r²SCAN+U predicts that Mg7FeSi4O16 (P-1) (evaluated at temperature T = 600 K) has a phonon frequency below which 50% of the heat is carried of 99 cm⁻¹ and a phonon frequency below which 90% of the heat is carried of 284 cm⁻¹. HSE06 + spin-orbit coupling gives hole carriers in AgC5O3NH4S (C2) (remark: The holes are so heavy that they may hop rather than move in bands, which the calculation assumes) a peak τ-scaled power factor σS²/τ at 300 K of 6.6 ×10¹⁰ W/(m K² s), a peak τ-scaled power factor σS²/τ at 600 K of 6.8 ×10¹⁰ W/(m K² s) and a peak τ-scaled power factor σS²/τ at 900 K of 7.4 ×10¹⁰ W/(m K² s). r²SCAN gives V2Ni8Ge (C2/m) a worst-axis resistivity scaling figure of merit ρ_0 × λ of 20.2 ×10⁻¹⁶ Ω m². r²SCAN gives Rh9IrZn2 (P4/mmm) a real permittivity ε′ at 633 nm of -28 and an ε_2 at 633 nm of 31. r²SCAN with HSE06 band edges gives S on In's site in In2S3 (I41/amd) (site 16h at 0 0.02 0.67, in the growth that favours it most) (remark: further charges may be stable) a ΔE_f(q = +1) with the Fermi energy at the VBM of 0.29 eV. r²SCAN+rVV10 predicts that Ta2PdSe4S2 (C2/m) has an interband ε_2 averaged over 800–2500 nm of 5.7. r²SCAN+rVV10 predicts that amorphous 49.5Nb2O5·33.9Ta2O5·16.5HfO2 (remark: a learned potential made the glass; this method failed its lab check; its conductivities tend to be low) has an Allen–Feldman thermal conductivity κ_AF at T = 100 K of 0.362 W/(m K), an Allen–Feldman thermal conductivity κ_AF at T = 150 K of 0.490 W/(m K), an Allen–Feldman thermal conductivity κ_AF at T = 200 K of 0.581 W/(m K), an Allen–Feldman thermal conductivity κ_AF at T = 250 K of 0.649 W/(m K), an Allen–Feldman thermal conductivity κ_AF at T = 400 K of 0.763 W/(m K) and an Allen–Feldman thermal conductivity κ_AF at T = 500 K of 0.801 W/(m K). r²SCAN gives MgTi2O5 (Cmc21) (evaluated at temperature T = 300 K) a κ_L along a in a single 100 nm grain of 5.2 W/(m K), a lattice thermal conductivity along the b axis within a single 100 nm grain of 3.2 W/(m K) and a lattice contribution to the thermal conductivity along c within one grain of size 100 nm of 4.1 W/(m K). r²SCAN predicts that Ca5N2Se2 (C2/m) has a F_vib including zero-point energy at 50 K of 39 meV atom⁻¹, a F_vib including zero-point energy at 100 K of 36 meV atom⁻¹, a F_vib including zero-point energy at 200 K of 21 meV atom⁻¹, a F_vib including zero-point energy at 298 K of -5 meV atom⁻¹, a F_vib including zero-point energy at 600 K of -124 meV atom⁻¹ and a F_vib including zero-point energy at 1000 K of -341 meV atom⁻¹. PET-OMAD-S (machine-learned potential) predicts that VBiO5 (C2/c) has a lowest zone-center optical phonon frequency (negative if imaginary) of 40.23 cm⁻¹. r²SCAN + spin-orbit coupling gives negative charge carriers (e⁻) in Ca5Ga2As6 (Pbam) (remark: The undoped crystal's own electrons and holes change the coefficient by 10 μV/K or more up to 10¹⁹ per cm³ at 600 K and up to 10¹⁹ at 900 K, and the second set's often at heavier doping and lower temperature too. Those values hang on the gap, and on giving electrons and holes the same relaxation time. r2SCAN usually makes a gap too narrow. HSE06 gives these bands a gap of 0.69 eV) a Seebeck coefficient (1e+18 cm⁻³ doping, 600 K) of -160 μV K⁻¹, a Seebeck coefficient (1e+19 cm⁻³ doping, 600 K) of -314 μV K⁻¹, a Seebeck coefficient (1e+20 cm⁻³ doping, 600 K) of -157 μV K⁻¹ and a Seebeck coefficient (1e+21 cm⁻³ doping, 600 K) of -26 μV K⁻¹. an independent-particle absorption spectrum (r²SCAN+rVV10, shifted to G0W0's gap) predicts that chalcostibite CuSbS2 (Pnma) (gap: G0W0, wavelength: 589, thickness: 30) has a calculated blueshift of the optical absorption onset from the electronic band gap of 0.09 eV, a n(589 nm) of 4.83 and a Δn at 589 nm of 0.706. r²SCAN+rVV10 gives Ag5BiCl12 (P-1) an E_hull of 34 meV atom⁻¹, a cohesion energy of 2.60 eV/atom, a ρ_calc of 4.36 g/cm^3 and an E_form (SOC) of -0.683 eV/atom. HSE06 gives LiV2O2F3 (Cc) a maximum magnitude of the atomic-sphere moment μ(V) of 1.53 μB. r²SCAN predicts that TaCoZn (Cmcm) has a Co NQCC (absolute value) of 23.6 MHz, a highest zero-field quadrupole resonance frequency of the Co nuclei of 4.86 MHz, an electric field gradient V_zz at Zn of 7.24 ×10²¹ V/m², a η_Q(Zn) of 0.19, a Zn NQCC (absolute value) of 21.4 MHz and a highest zero-field quadrupole resonance frequency of the Zn nuclei of 6.36 MHz. r²SCAN predicts that A15 Ta3Au (-0.5% uniaxial deformation along [001]) has a lowest zone-center optical phonon frequency (negative if imaginary) of 75.80 cm⁻¹. r²SCAN and r²SCAN+rVV10 predicts that CuPt-ordered In2AsP (R3m) has a high-frequency dielectric constant ε_∞ of 11.1, an ionic dielectric constant of 2.89, an index of refraction (n) of 3.33, a refractive index anisotropy (Δn) of 0.021, a reflectance in the transparent region below the gap of 0.289 and an electronic part of the polarisability (α_el) of 19.7 Å³ per formula unit. HSE06 gives NaSmTe2 (R-3m) an intrinsic carrier density at 900 K of 2.8e+15 cm⁻³. HSE06 predicts that BaSnH2Cl8 (P-1) has a calculated electronic band gap of 3.97 eV. r²SCAN predicts that EuNi2Cu3 (P6/mmm) has a ħω_p of 4.10 eV, a Fermi velocity v_F (rms) of 3.02 ×10⁵ m/s, a ρ·λ of 12.0 ×10⁻¹⁶ Ω m², an ω_p,min of 3.83 eV, a largest principal plasma frequency of 4.23 eV and a product of resistivity and electron mean free path along the most favourable axis of 11.2 ×10⁻¹⁶ Ω m². r²SCAN predicts that LaAgIn2 (Cmcm) has a mean Bader effective charge Q_B of La of 1.51 e, a mean Bader effective charge Q_B of Ag of -0.82 e and a mean Bader effective charge Q_B of In of -0.34 e. r²SCAN predicts that RhGa5 (I4/mcm) has a reflection dip wavelength λ_dip of 410 nm and a R at the reflectance dip of 58 %. r²SCAN predicts that ordered Sn0.125Si0.875 (P-43m) has a cell volume per atom of 21.7 Å³/atom. r²SCAN+rVV10 predicts that amorphous Hf53Si47 oxide (remark: a learned potential made the glass) has a density d of 5.90 g/cm^3. r²SCAN predicts that HfNi4Cu (F-43m) has a ħω_p of 3.94 eV, a Fermi velocity v_F (rms) of 3.51 ×10⁵ m/s and a ρ·λ of 11.4 ×10⁻¹⁶ Ω m². r²SCAN predicts that SrPt2CuAl (I-4m2) has a worst-axis resistivity scaling figure of merit ρ_0 × λ of 16.9 ×10⁻¹⁶ Ω m². TM gives YLuTa2N4 (P-3m1) (3/3 superlattice) a density of states N(E) averaged over approximately E_F ± 0.4 eV of 0.042 states/eV per atom. r²SCAN predicts that Y4Mg3Pt2 (P2/m) has an interband contribution to ε_2 at 0.5 eV of 89, an interband contribution to ε_2 at 0.75 eV of 57, an interband contribution to ε_2 at 1 eV of 31, an interband contribution to ε_2 at 1.25 eV of 19, an interband contribution to ε_2 at 1.5 eV of 15 and an interband contribution to ε_2 at 2 eV of 14. r²SCAN predicts that CaPd4In3 (P4/mmm) has an interband contribution to ε_2 at 0.5 eV of 38, an interband contribution to ε_2 at 0.75 eV of 20, an interband contribution to ε_2 at 1 eV of 8.6, an interband contribution to ε_2 at 1.25 eV of 5.7, an interband contribution to ε_2 at 1.5 eV of 4.7 and an interband contribution to ε_2 at 2 eV of 10. r²SCAN gives the Sr_Hf-Va_O complex in ordered Hf0.5Zr0.5O2 (Pc) (alloy in an ordered configuration) a pairing energy (energy cost of separating the pair) for (Sr_Hf-Va_O)× formed from Sr_Hf′′ + Va_O•• of 1.81 eV, a pairing energy (energy cost of separating the pair) for (Sr_Hf-Va_O)′ formed from Sr_Hf′′ + Va_O• of 1.34 eV, a pairing energy (energy cost of separating the pair) for (Sr_Hf-Va_O)′′ formed from Sr_Hf′′ + Va_O× of 0.41 eV and a pairing energy (energy cost of separating the pair) for (Sr_Hf-Va_O)′′′′ formed from Sr_Hf′′ + Va_O′′ of 0.05 eV. r²SCAN+U+rVV10 gives NaSn2VBr8 (P2/m) a Br 4p-band center vs. VBM (occupied states) of -2.41 eV. r²SCAN gives NdPuZn2Sb2O2 (P4mm) a m_e* (DOS) of 23 mₑ, an effective density of states in the conduction band at 300 K of 2.7e+21 cm⁻³, a spacing of the two lowest conduction bands in the spin channel of the CBM of 0.00 eV, a m_h* of 0.47 mₑ, a hole DOS effective mass of 2.7 mₑ and a hole effective density of states (Nv) at 300 K of 1.1e+20 cm⁻³.